Calculated properties

[HSE06] InGaZnO4 in P2/m, vacancy–nitrogen complex (VIn–NO), alloy with ordered site occupancy (remark: N_O–v_In(+2) may not be converged): total magnetisation (charge state +2) = 0 μB
[r²SCAN+rVV10] NaSc3S4 in P63mc: atomic volume = 19 Å³/atom
[r²SCAN] TiCrSi in P-62m: free-carrier plasma energy without interband screening = 1.49 eV, minimum unscreened ħω_p over polarizations = 1.14 eV, lowest plasmon energy = 19.69 eV, solar-weighted absorptance of an optically thick sample = 45 %, luminous transmittance of a 10 nm thick film = 19 %, hyperbolic bandwidth = 0.00 eV
[HSE06+D3] SiCl3 in R-3, +2.25% [1-100]/[11-20] shear strain (remark: doubtful: the k-points may have missed a band edge, or a crossing of bands): theoretical minimum direct band gap = 6.590 eV
[r²SCAN] ordered Cd0.4Zn0.6O in Imm2: atomic volume = 13 Å³/atom
[r²SCAN] CaO2 in C2/c, self-trapped hole (STH): trapping energy E_trap = 0.79 eV, height of the level above the top of the valence band = 2.12 eV, lattice deformation energy = 1.33 eV, hopping barrier = 0.35 eV
[r²SCAN] MgPd2PtO6 in Cmmm: shear modulus of elasticity = 72.2 GPa, E-modulus = 193 GPa, Poisson's coefficient ν = 0.34, crystallographic density Dx = 7.93 g/cm³, bulk modulus under hydrostatic loading = 195 GPa, elastic anisotropy (universal index) = 1.3
[r²SCAN+rVV10 with HSE06 band edges] CaI2 on WSe2: conduction band offset ΔEc (positive if lower in WSe2) = 1.06 eV
[r²SCAN] Ca2AlTaO6 in C2/m: mean Bader atomic volume of calcium = 11.4 Å^3, mean Bader atomic volume of aluminum = 3.1 Å^3, mean Bader atomic volume of tantalum = 8.7 Å^3, mean Bader atomic volume of oxygen = 12.7 Å^3
[r²SCAN] PrAgAs2 in Pnma: bulk modulus = 80 GPa
[r²SCAN] Ba4Pb3Ti4Nb4O24(100) surface in P-42m (remark: perhaps lowered by a distortion): surface formation energy = 0.9 J/m2
[r²SCAN] CoCr2Se4 in C2/m, at 600 K: median mean free path (MFP) of heat-conducting phonons = 9.6 nm, median velocity of the phonons responsible for heat conduction = 2.5 km/s, τ_median of heat-conducting phonons = 3.5 ps